r²SCAN gives Cu3PdPt12 (P4/mmm, #123) a reflectivity (450 nm) of 68 %, a reflectivity (550 nm) of 74 %, a reflectivity (633 nm) of 75 % and a reflectivity (650 nm) of 76 %.